Simulation summary

r²SCAN run on L12 Pd3Au finished: 11 component of the elastic stiffness tensor in Voigt notation = 208 GPa, 12 component of the elastic stiffness tensor in Voigt notation = 157 GPa, 44 component of the elastic stiffness tensor in Voigt notation = 72.8 GPa
r2SCAN+U+rVV10 run on MnMo2F12 (No. 2) finished: 45 component of the elastic stiffness tensor in Voigt notation = 3.2 GPa, 46 component of the elastic stiffness tensor in Voigt notation = 0.1 GPa, 56 component of the elastic stiffness tensor in Voigt notation = -4.1 GPa
r2SCAN+rVV10 run on Bi2Se2S (No. 71) finished: 44 component of the elastic stiffness tensor in Voigt notation = 5.8 GPa, 55 component of the elastic stiffness tensor in Voigt notation = 23.3 GPa, 66 component of the elastic stiffness tensor in Voigt notation = 18.6 GPa
r²SCAN run on BaEr4Si5O17 (No. 11) finished: 44 component of the elastic stiffness tensor in Voigt notation = 48.1 GPa, 55 component of the elastic stiffness tensor in Voigt notation = 66.2 GPa, 66 component of the elastic stiffness tensor in Voigt notation = 69.5 GPa, 15 component of the elastic stiffness tensor in Voigt notation = 9.0 GPa, 25 component of the elastic stiffness tensor in Voigt notation = 19.3 GPa, 35 component of the elastic stiffness tensor in Voigt notation = -18.3 GPa
r2SCAN+rVV10 run on ordered SnTe0.75Se0.25 (No. 65) finished: 11 component of the elastic stiffness tensor in Voigt notation = 89.3 GPa, 12 component of the elastic stiffness tensor in Voigt notation = 3.8 GPa, 13 component of the elastic stiffness tensor in Voigt notation = 52.0 GPa, 22 component of the elastic stiffness tensor in Voigt notation = 137 GPa, 23 component of the elastic stiffness tensor in Voigt notation = 4.6 GPa, 33 component of the elastic stiffness tensor in Voigt notation = 89.4 GPa
r²SCAN run on Sc4Au3Ga (R-3m) finished: 11 component of the elastic stiffness tensor in Voigt notation = 170 GPa, 12 component of the elastic stiffness tensor in Voigt notation = 83.7 GPa, 13 component of the elastic stiffness tensor in Voigt notation = 70.5 GPa, 33 component of the elastic stiffness tensor in Voigt notation = 180 GPa, 44 component of the elastic stiffness tensor in Voigt notation = 36.4 GPa, 14 component of the elastic stiffness tensor in Voigt notation = -16.4 GPa
r2SCAN+rVV10 run on Y8CTe3S3 (R-3m) finished: 11 component of the elastic stiffness tensor in Voigt notation = 134 GPa, 12 component of the elastic stiffness tensor in Voigt notation = 34.5 GPa, 13 component of the elastic stiffness tensor in Voigt notation = 48.0 GPa, 33 component of the elastic stiffness tensor in Voigt notation = 122 GPa, 44 component of the elastic stiffness tensor in Voigt notation = 54.2 GPa, 14 component of the elastic stiffness tensor in Voigt notation = -18.4 GPa
r²SCAN run on Hf4NiPt (No. 97) finished: 11 component of the elastic stiffness tensor in Voigt notation = 201 GPa, 12 component of the elastic stiffness tensor in Voigt notation = 174 GPa, 13 component of the elastic stiffness tensor in Voigt notation = 100 GPa, 33 component of the elastic stiffness tensor in Voigt notation = 217 GPa, 44 component of the elastic stiffness tensor in Voigt notation = 20.8 GPa, 66 component of the elastic stiffness tensor in Voigt notation = 7.7 GPa
r2SCAN+U run on Ca3Fe2Mo2O12 (No. 1) finished: 44 component of the elastic stiffness tensor in Voigt notation = 87.3 GPa, 55 component of the elastic stiffness tensor in Voigt notation = 77.7 GPa, 66 component of the elastic stiffness tensor in Voigt notation = 75.3 GPa, 14 component of the elastic stiffness tensor in Voigt notation = 2.9 GPa, 15 component of the elastic stiffness tensor in Voigt notation = -3.4 GPa, 16 component of the elastic stiffness tensor in Voigt notation = 1.7 GPa
r²SCAN run on Ti12AuGa3 (No. 47) finished: 44 component of the elastic stiffness tensor in Voigt notation = 70.8 GPa, 55 component of the elastic stiffness tensor in Voigt notation = 70.2 GPa, 66 component of the elastic stiffness tensor in Voigt notation = 70.3 GPa
r2SCAN+rVV10 run on AuPSe (Pca21) finished: 44 component of the elastic stiffness tensor in Voigt notation = 46.7 GPa, 55 component of the elastic stiffness tensor in Voigt notation = 10.2 GPa, 66 component of the elastic stiffness tensor in Voigt notation = 6.5 GPa
r²SCAN run on Ca2AgGaF8 (No. 65) finished: 44 component of the elastic stiffness tensor in Voigt notation = 13.7 GPa, 55 component of the elastic stiffness tensor in Voigt notation = 9.5 GPa, 66 component of the elastic stiffness tensor in Voigt notation = 8.1 GPa
r2SCAN+U and HSE06 run on Ba6Mn5O15 (No. 155) finished: 11 component of the elastic stiffness tensor in Voigt notation = 168 GPa, 12 component of the elastic stiffness tensor in Voigt notation = 75.3 GPa, 13 component of the elastic stiffness tensor in Voigt notation = 50.2 GPa, 33 component of the elastic stiffness tensor in Voigt notation = 258 GPa, 44 component of the elastic stiffness tensor in Voigt notation = 38.9 GPa, 14 component of the elastic stiffness tensor in Voigt notation = -1.1 GPa
r²SCAN run on Sr2La2MgRu3O12 (No. 1) finished: 45 component of the elastic stiffness tensor in Voigt notation = 1.4 GPa, 46 component of the elastic stiffness tensor in Voigt notation = 1.3 GPa, 56 component of the elastic stiffness tensor in Voigt notation = 0.5 GPa
r²SCAN run on MgAgAu2 (No. 139) finished: 11 component of the elastic stiffness tensor in Voigt notation = 138 GPa, 12 component of the elastic stiffness tensor in Voigt notation = 84.5 GPa, 13 component of the elastic stiffness tensor in Voigt notation = 107 GPa, 33 component of the elastic stiffness tensor in Voigt notation = 138 GPa, 44 component of the elastic stiffness tensor in Voigt notation = 52.6 GPa, 66 component of the elastic stiffness tensor in Voigt notation = 23.8 GPa
r²SCAN run on SrCaSi (No. 129) finished: 11 component of the elastic stiffness tensor in Voigt notation = 63.4 GPa, 12 component of the elastic stiffness tensor in Voigt notation = 27.5 GPa, 13 component of the elastic stiffness tensor in Voigt notation = 12.6 GPa, 33 component of the elastic stiffness tensor in Voigt notation = 78.4 GPa, 44 component of the elastic stiffness tensor in Voigt notation = 17.4 GPa, 66 component of the elastic stiffness tensor in Voigt notation = 32.6 GPa
r2SCAN+U run on InVSbO6 (No. 15) finished: 11 component of the elastic stiffness tensor in Voigt notation = 331 GPa, 12 component of the elastic stiffness tensor in Voigt notation = 155 GPa, 13 component of the elastic stiffness tensor in Voigt notation = 116 GPa, 22 component of the elastic stiffness tensor in Voigt notation = 302 GPa, 23 component of the elastic stiffness tensor in Voigt notation = 111 GPa, 33 component of the elastic stiffness tensor in Voigt notation = 209 GPa
r²SCAN run on Hf2ZrPt (P4/mmm) finished: 11 component of the elastic stiffness tensor in Voigt notation = 226 GPa, 12 component of the elastic stiffness tensor in Voigt notation = 97.2 GPa, 13 component of the elastic stiffness tensor in Voigt notation = 103 GPa, 33 component of the elastic stiffness tensor in Voigt notation = 152 GPa, 44 component of the elastic stiffness tensor in Voigt notation = 77.4 GPa, 66 component of the elastic stiffness tensor in Voigt notation = 55.1 GPa
r²SCAN run on BiInO4 (No. 13) finished: 46 component of the elastic stiffness tensor in Voigt notation = -1.9 GPa
r²SCAN run on TaIrB3 (No. 63) finished: 11 component of the elastic stiffness tensor in Voigt notation = 524 GPa, 12 component of the elastic stiffness tensor in Voigt notation = 210 GPa, 13 component of the elastic stiffness tensor in Voigt notation = 227 GPa, 22 component of the elastic stiffness tensor in Voigt notation = 640 GPa, 23 component of the elastic stiffness tensor in Voigt notation = 219 GPa, 33 component of the elastic stiffness tensor in Voigt notation = 500 GPa
r²SCAN run on CaLa4N4 (No. 87) finished: 11 component of the elastic stiffness tensor in Voigt notation = 135 GPa, 12 component of the elastic stiffness tensor in Voigt notation = 41.4 GPa, 13 component of the elastic stiffness tensor in Voigt notation = 57.4 GPa, 33 component of the elastic stiffness tensor in Voigt notation = 158 GPa, 44 component of the elastic stiffness tensor in Voigt notation = 51.5 GPa, 66 component of the elastic stiffness tensor in Voigt notation = 54.3 GPa
r²SCAN run on Zr3O (No. 182) finished: 11 component of the elastic stiffness tensor in Voigt notation = 207 GPa, 12 component of the elastic stiffness tensor in Voigt notation = 122 GPa, 13 component of the elastic stiffness tensor in Voigt notation = 91.6 GPa, 33 component of the elastic stiffness tensor in Voigt notation = 245 GPa, 44 component of the elastic stiffness tensor in Voigt notation = 79.1 GPa
r²SCAN run on Sr3Zn2P4 (No. 12) finished: 46 component of the elastic stiffness tensor in Voigt notation = 6.2 GPa
r²SCAN run on Ti2IrPdCu2Ga2 (No. 115) finished: 11 component of the elastic stiffness tensor in Voigt notation = 266 GPa, 12 component of the elastic stiffness tensor in Voigt notation = 93.6 GPa, 13 component of the elastic stiffness tensor in Voigt notation = 173 GPa, 33 component of the elastic stiffness tensor in Voigt notation = 180 GPa, 44 component of the elastic stiffness tensor in Voigt notation = 79.8 GPa, 66 component of the elastic stiffness tensor in Voigt notation = 6.1 GPa
r²SCAN run on HoNiGa (No. 62) finished: 11 component of the elastic stiffness tensor in Voigt notation = 146 GPa, 12 component of the elastic stiffness tensor in Voigt notation = 49.2 GPa, 13 component of the elastic stiffness tensor in Voigt notation = 79.9 GPa, 22 component of the elastic stiffness tensor in Voigt notation = 175 GPa, 23 component of the elastic stiffness tensor in Voigt notation = 104 GPa, 33 component of the elastic stiffness tensor in Voigt notation = 146 GPa
r²SCAN run on Y3NbFe8 (R3m) finished: 11 component of the elastic stiffness tensor in Voigt notation = 203 GPa, 12 component of the elastic stiffness tensor in Voigt notation = 70.7 GPa, 13 component of the elastic stiffness tensor in Voigt notation = 64.9 GPa, 33 component of the elastic stiffness tensor in Voigt notation = 211 GPa, 44 component of the elastic stiffness tensor in Voigt notation = 60.2 GPa, 14 component of the elastic stiffness tensor in Voigt notation = -6.1 GPa
r²SCAN run on ZrSiP2 (No. 6) finished: 46 component of the elastic stiffness tensor in Voigt notation = 0.4 GPa
r²SCAN run on YMg5Pd6 (No. 10) finished: 46 component of the elastic stiffness tensor in Voigt notation = 0.5 GPa
r2SCAN+U run on BaCo2V2O8 (barium cobalt vanadate) (No. 148) finished: 15 component of the elastic stiffness tensor in Voigt notation = 4.7 GPa
r²SCAN run on MnGa (R-3m) finished: 11 component of the elastic stiffness tensor in Voigt notation = 162 GPa, 12 component of the elastic stiffness tensor in Voigt notation = 46.6 GPa, 13 component of the elastic stiffness tensor in Voigt notation = 46.2 GPa, 33 component of the elastic stiffness tensor in Voigt notation = 143 GPa, 44 component of the elastic stiffness tensor in Voigt notation = 54.7 GPa, 14 component of the elastic stiffness tensor in Voigt notation = -4.5 GPa
r2SCAN+rVV10 run on FeC6H2O4N2·2H2O (No. 2) finished: 11 component of the elastic stiffness tensor in Voigt notation = 77.1 GPa, 12 component of the elastic stiffness tensor in Voigt notation = 25.9 GPa, 13 component of the elastic stiffness tensor in Voigt notation = 49.7 GPa, 22 component of the elastic stiffness tensor in Voigt notation = 31.9 GPa, 23 component of the elastic stiffness tensor in Voigt notation = 25.5 GPa, 33 component of the elastic stiffness tensor in Voigt notation = 121 GPa
r²SCAN run on EuGeF6 (Fm-3m) finished: 11 component of the elastic stiffness tensor in Voigt notation = 151 GPa, 12 component of the elastic stiffness tensor in Voigt notation = 10.5 GPa, 44 component of the elastic stiffness tensor in Voigt notation = 6.4 GPa